Calculated properties

- Ge2Pa3Si11ThY3 (Pm): r2SCAN magnetic moment 0.00 μB per formula unit
- MnCoNi2 (C2/m): r2SCAN (remark: another spin order may be lower) M_tot per f.u. 6.45 Bohr magnetons
- RuSnW (F-43m): r2SCAN magnetic moment per formula unit 0.00 μB
- Mn2PtRh (I4/mmm): r2SCAN magnetic moment 0.00 μB/formula unit
- CuAl2-type FeGe2: r²SCAN+D4 (remark: in its own antiferromagnetic order) magnetic moment per formula unit 0.00 μB
- GeHfO6Sr2 (C2/m): r²SCAN+rVV10 net moment per formula unit 0.00 μB
- Rb4La4Ta6ReSbO28 (P1): r²SCANh magnetic moment per formula unit 0.00 μB
- KMo2O4 (C2/c): r2SCAN total spin moment per formula unit 0.00 μB
- Mn2Co8Al5In (P2/m): PBEsol (remark: another spin order may be lower) M_tot per f.u. 8.66 Bohr magnetons
- CuTiO2(TeO3) (P-1): r²SCAN+rVV10 total spin moment 0.00 μB/formula unit
- Mn3O5F (Pmn21): r²SCAN+U M_tot per f.u. 10.00 Bohr magnetons
- Al3HgLiO12Si3 (P63): r2SCAN total spin moment 0.00 μB per formula unit